According to r2SCAN, Al2Sr3N4 (Pnna, no. 52) has a thermal expansion at 300 K (a) of 6.9 ppm/K, a thermal expansion at 300 K (b) of 6.6 ppm/K and a thermal expansion at 300 K (c) of 13.9 ppm/K.
At the r2SCAN+rVV10 level, Ga2SrSe4 (Cccm, no. 66) shows a thermal expansion at 300 K (a) of 6.7 ppm/K, a thermal expansion at 300 K (b) of 17.0 ppm/K and a thermal expansion at 300 K (c) of 17.2 ppm/K.
According to r2SCAN, YOF (P21/c) has a thermal expansion at 300 K (a) of 2.7 ppm/K, a thermal expansion at 300 K (b) of 8.2 ppm/K and a thermal expansion at 300 K (c) of 7.2 ppm/K.